| Crystal | Space group | Case | Method | Lattice thermal conductivity [W/(m K)] | Isotopically pure lattice thermal conductivity [W/(m K)] | Lattice thermal conductivity in 100 nm grains [W/(m K)] | Lattice thermal diffusivity [mm²/s] | Isochoric heat capacity [MJ/(m³ K)] | Heat capacity weighted anharmonic linewidth percent of frequency |
|---|---|---|---|---|---|---|---|---|---|
| Hg2WO4 | C2/c | at 600 K | r2SCAN+rVV10 | 1.2 | 1.2 | 1.1 | 0.50 | 2.42 | 6.5 |